{"compound": "P4₁2₁2 SiO₂ (001) deposited on Fd-3m C (100)", "method": "r²SCAN+rVV10", "work of separation [J/m^2]": 3.28, "minimum interfacial distance [Å]": 1.40, "interface dipole potential [eV]": 1.15}
{"compound": "Cd2GeSiN4", "space_group": "I-4", "method": "optB88-vdW", "V/N [Å³ per atom]": 12.9}
{"compound": "KCuO₂ (potassium copper oxide)", "space_group": "Cmcm", "system": "T/K = 300", "method": "DFT-r2SCAN", "force from third-order IFCs as % of that from second-order IFCs at classical thermal displacements": 16, "four-phonon share of heat-carrying phonon scattering in per cent": 15, "tunnelling contribution as a percentage of thermal conductivity": 4}
{"compound": "intermetallic Ti₃Pt₂NiAl₃", "space_group": "P-62m", "method": "OFR2", "V/N [Å³ per atom]": 14.9}